Computed values

- orthorhombic Ge3Si2C3 [Fmm2, #42]: MACE-MPA-0 (machine-learned potential) unit cell volume (32 atoms) 442.3 Å³, volume per atom 13.82 Å³
- tetragonal Mg2GeSiP4 [I-4, #82]: PET-OMat-S (machine-learned potential) volume of the unit cell 350.3 Å³, number of atoms in the cell 16
- orthorhombic Al4NiPtAgIr [Pmmm, #47]: HSE12s cell volume V (8 atoms) 111.2 Å³
- TiSiC2 [P3m1]: OFR2 volume of the unit cell 46.63 Å³, number of formula units Z 1
- monoclinic V3BaNS4 [Cm, #8]: r²SCAN unit cell volume (36 atoms) 691.9 Å³, volume per atom 19.22 Å³
- cubic ReAg2Cl6 [Fm-3m, #225]: MACE-MPA-0 (machine-learned potential) cell volume 882.0 Å³, number of atoms in the cell 36
- monoclinic V2P3O10 [P21/m, #11]: r2SCAN+U volume of the unit cell (30 atoms) 349.5 Å³
- tetragonal Bi2Th [P4/nmm, #129]: PBE volume of the conventional unit cell 194.6 Å³, number of formula units Z 2